Simulation summary

a Zr2N2S (0001)/ZnO (0001)B stack, lattice match 3 was studied in r2SCAN+rVV10, where its work of separation equals 2.17 J/m², its shortest distance across equals 2.04 Å and its interface dipole equals -0.199 eV. Within r2SCAN, the scandium nickel boride ScNi2B2 (No. 139) is found to have a quadrupole coupling size (Ni) of 1.86 MHz, a highest NQR line (Ni) of 0.932 MHz, a field gradient Vzz (B) of -0.27 ×10²¹ V/m², a field gradient's asymmetry (B) of 0.00, a quadrupole coupling size (B) of 0.265 MHz and a highest NQR line (B) of 0.132 MHz. Within r2SCAN+rVV10, a PtTe2 (0001)/hexagonal MoTe2 (0001) stack (remark: this method failed a lab check: work of separation) is found to have a work of separation of 0.295 J/m². LiNbO3-type ZnTiO3 (uniaxial [0001] strain of +3.6%) was studied in r2SCAN, where its theoretical smallest direct gap equals 3.274 eV. As measured, unstrained ZnTiO3 (R-3) has a band gap of 3.1 eV. Within r2SCAN, Zr3IrPt2Al3 (P-62m) is found to have an absorption of a small sphere in water (400 to 700 nm) of 15 μm²/μm³ and an absorption of a small sphere in water (700 to 1350 nm) of 5.8 μm²/μm³. the sodium indium bromide NaInBr4 (No. 19) was studied in r2SCAN+rVV10, where its rms displacement along one axis at 0 K (Na) equals 0.089 Å, its rms displacement along one axis at 0 K (In) equals 0.047 Å and its rms displacement along one axis at 0 K (Br) equals 0.058 Å. Within r2SCAN+rVV10, Br2 Nb1 Se2 (No. 12) is found to have an electron effective mass of 0.86 m_e. Within r2SCAN, Ag1 Ir1 O8 S2 (No. 12) is found to have a distance to the next valence band of 0.29 eV.